{"compound": "BiCuTe2", "space_group": "No. 166", "method": "SevenNet-0 (machine-learned potential)", "unit cell volume (hexagonal axes) [Å³]": 325.2, "number of atoms in the cell": 12, "volume per atom [Å³]": 27.10}
{"compound": "SNF3", "space_group": "No. 62", "method": "r2SCAN+D3(BJ)", "remark": "doubtful: two programs disagree under rev-vdW-DF2", "unit cell volume [Å³]": 284.3, "number of formula units Z": 4}
{"compound": "Ti2ScCaBa2O9", "space_group": "No. 164", "method": "SevenNet-0 (machine-learned potential)", "unit cell volume (15 atoms) [Å³]": 198.6}
{"compound": "In3Ag2Au3Pd4", "space_group": "No. 164", "method": "r²SCAN", "volume of the unit cell (Z = 1) [Å³]": 207.6, "volume per atom [Å³]": 17.30}
{"compound": "In4PSb3", "space_group": "No. 160", "method": "r2SCAN+SOC", "unit-cell volume (hexagonal axes) [Å³]": 785.8, "number of formula units Z": 3, "volume per atom [Å³]": 32.74}
{"compound": "C6H14Mn2N2O10P2", "space_group": "No. 14", "method": "r2SCAN+rVV10", "unit cell volume (72 atoms) [Å³]": 650.2}
{"compound": "iron selenide", "space_group": "No. 13", "method": "r2SCAN+rVV10", "unit cell volume (Z = 4) [Å³]": 168.2}
{"compound": "NaTl2In3Cl6", "space_group": "C2/m", "method": "r2SCAN+rVV10", "conventional cell volume [Å³]": 681.8, "number of atoms in the cell": 24}
{"compound": "Ta4ZnAlN2", "space_group": "P-6m2", "method": "PET-OMat-S (machine-learned potential)", "conventional cell volume (Z = 1) [Å³]": 112.2, "volume per atom [Å³]": 14.02}
{"compound": "TlCsF3", "space_group": "No. 221", "method": "PBE+D3(BJ)", "conventional cell volume [Å³]": 107.6, "number of atoms in the cell": 5, "volume per atom [Å³]": 21.53}
{"compound": "Al4GaInP6", "space_group": "No. 1", "method": "HSE06", "cell volume [Å³]": 254.5, "number of formula units Z": 1}
{"compound": "krypton", "space_group": "No. 223", "method": "HSE06+D3", "cell volume V [Å³]": 466.7, "number of atoms in the cell": 8, "volume per atom [Å³]": 58.34}
{"compound": "SnHf2S4Se2", "space_group": "No. 156", "method": "SevenNet-l3i5+D3(BJ) (machine-learned potential)", "volume of the conventional unit cell (Z = 1) [Å³]": 206.4, "volume per atom [Å³]": 22.93}
{"compound": "Rb2HfCl4Br2", "space_group": "I4/mmm", "method": "PBEsol", "volume of the conventional unit cell (18 atoms) [Å³]": 544.2, "volume per atom [Å³]": 30.23}
{"compound": "NaBaAgHfSe4", "space_group": "I-4", "method": "HISS", "unit cell volume (Z = 2) [Å³]": 469.2}
{"compound": "Ni6Sc2Si", "space_group": "No. 12", "method": "r²SCAN", "volume of the conventional unit cell (18 atoms) [Å³]": 225.9, "volume per atom [Å³]": 12.55}